In4CuO7 (space group C2/m), under 4 GPa
functional: GGA-PBEsol
DOS within ~0.4 eV of EF: 0.081 states/eV per atom

Ca7ZnMo8O32 (space group P1)
functional: r²SCAN
formation enthalpy: -2.64 eV per atom

LaTi15O24 (space group R-3), gap: own, wavelength: 589, thickness: 500
functional: r2SCAN+U with independent particles and r2SCAN+U's gap, where absorption reaches 1 per μm
remark: by direct transitions alone, 0.10 eV above the indirect gap
E(α = 1 μm⁻¹): 1.06 eV

LiNbO2 (space group P63/mmc)
functional: r²SCAN
optical dielectric constant calculated with r2SCAN: 8.26

Li3ScNp2Se6 (space group C2/m)
functional: r²SCAN
atomic volume: 23.4 Å3/atom

FrAsCl6 (space group C2/c)
functional: r2SCAN+rVV10
formation enthalpy: -1.14 eV per atom

Sc2O3 (space group R-3c), electrons
functional: HSE06 with spin–orbit coupling
thermopower S with 1e+18 carriers/cm³ at 300 K: -747 μV K⁻¹
thermopower S with 1e+19 carriers/cm³ at 300 K: -549 μV K⁻¹
thermopower S with 1e+20 carriers/cm³ at 300 K: -352 μV K⁻¹
thermopower S with 1e+21 carriers/cm³ at 300 K: -169 μV K⁻¹

Co2NiPtN (space group P4/mmm)
functional: r²SCAN
Co-site Vzz: -5.39 ×10²¹ V/m²
Co quadrupolar asymmetry parameter ηQ: 0.10
size of the Co NMR quadrupolar coupling CQ: 54.8 MHz
highest ν_NQR(Co): 11.7 MHz
Ni-site Vzz: 0.89 ×10²¹ V/m²
Ni quadrupolar asymmetry parameter ηQ: 0.00